Calculated properties

Crystal & Space group & Functional & Remark & Result \\
\hline
TlTe & Fm-3m & r²SCAN+rVV10 & - & net magnetic moment per f.u. 0.00 μB \\
W$_2$TiC$_3$ & P$\bar{3}$m1 & r²SCAN & - & magnetic moment per formula unit 0.00 μB \\
AlNiBa$_2$N$_3$ & Pbca & r²SCAN & - & net magnetic moment 0.00 μB per formula unit \\
CoSn & P6/mmm & r²SCAN & - & magnetic moment 0.00 μB/formula unit \\
Mn$_3$TaHf$_2$ & R$\bar{3}$m & r²SCAN & another spin order may be lower & total spin moment 4.00 μB per formula unit \\
W$_7$TiNiCa$_7$Sr$_{16}$O$_{48}$ & P1 & r²SCANh & - & total spin moment 2.00 μB per formula unit \\
Fe3Sn & P63/mmc & LDA & - & net moment 6.22 μB/formula unit \\
CrW$_2$B$_6$ & P6/mmm & r²SCAN & - & total magnetic moment per formula unit 0.00 μB \\
FeMnCr$_2$N & P4/mmm & r²SCAN & - & total spin moment per formula unit 0.84 μB \\
tetrataenite (NiFe) & - & r²SCAN & - & net magnetic moment per f.u. 3.47 μB \\
Fe2CoGa & F-43m & r²SCAN+rVV10 & - & magnetic moment per formula unit 6.37 μB \\
CoFeTaTi & F$\bar{4}$3m & HSE06 & doubtful; another spin order may be lower & total spin moment 1.83 μB per formula unit \\
ZnIr$_2$Mn & Fm$\bar{3}$m & r²SCAN & - & net moment 0.00 μB/formula unit \\
Mg2Mn2VO5 & Immm & r²SCAN+U & - & total magnetic moment per formula unit 0.00 μB \\
CoCl2 & C2/m & vdW-DF-cx & - & net moment per formula unit 0.00 μB \\
BaCsPS$_4$ & P2$_1$/m & GGA-PBE & - & total magnetic moment 0.00 μB/formula unit \\